[GGA-PBE] Ga2GeSiO7 in Cm: cell volume V (22 atoms) = 252.8 Å³
[r²SCAN] Al2NiY in Cmmm: cell volume V (16 atoms) = 294.2 Å³
[GGA-PBEsol] SnAg3La4 in I4/mmm: cell volume V = 436.8 Å³, number of atoms in the cell = 16, volume per atom = 27.30 Å³
[r²SCAN+D3(BJ)] TaAlSe2S2 in P-1: cell volume V (12 atoms) = 261.0 Å³